Calculated properties

Compound; Symmetry; Theory; Remark; Result
ordered Zr0.5Ti0.5Ta2Si6; P2; r2SCAN; -; volume of the unit cell (18 atoms) 264.1 Å³
Fe2OF3; Amm2; PBE; doubtful: the cells may be in different spin or electronic states, so their differences needn't come from the stated change; "unit cell volume 575.8 Å³; number of formula units Z 8"